Simulation summary

InAlP₂S₈ [P222] by HSE06 => calculated smallest valence-to-conduction band separation at the same k-point 3.56 eV
alpha-spodumene (LiAlSi₂O₆) by r2SCAN => calculated smallest valence-to-conduction band separation at the same k-point 6.56 eV
Li2BeH4 [Fd-3m] by HSE06 => calculated smallest valence-to-conduction band separation at the same k-point 5.51 eV
Cu₂GeO₄ [C2/m] by r2SCAN => calculated smallest valence-to-conduction band separation at the same k-point 0.71 eV
Ruddlesden-Popper Sr₂HfO₄ by HSE06 => calculated smallest valence-to-conduction band separation at the same k-point 5.44 eV
CsSbO3 [R-3] by HSE06+D3 => calculated smallest valence-to-conduction band separation at the same k-point 4.79 eV, ρ_calc 5.55 g/cc
rubidium actinium copper selenide RbAc₂CuSe₄ [Cmcm] by HSE06 => calculated smallest valence-to-conduction band separation at the same k-point 2.12 eV
KAcO2 [R-3m] by HSE06 => calculated smallest valence-to-conduction band separation at the same k-point 5.05 eV
Li2ThSe3 [C2/m] by HSE06 => calculated smallest valence-to-conduction band separation at the same k-point 2.72 eV
PbBI₅ [P4/n] by HSE06 => calculated smallest valence-to-conduction band separation at the same k-point 2.61 eV
Na₂TiGeO₅ [Ima2] by r2SCAN => calculated smallest valence-to-conduction band separation at the same k-point 2.63 eV
Ca-Bi compound Ca₃Bi₂ [P3̄m1] by r²SCANh => calculated smallest valence-to-conduction band separation at the same k-point 1.51 eV, ρ_calc 5.00 g/cc